Computed values

r2SCAN+U gives Co2GeO3 (P-1) an rms vibrational amplitude of cobalt along a single axis at T = 0 K of 0.044 angstrom, an rms vibrational amplitude of germanium along a single axis at T = 0 K of 0.040 angstrom and an rms vibrational amplitude of oxygen along a single axis at T = 0 K of 0.057 angstrom.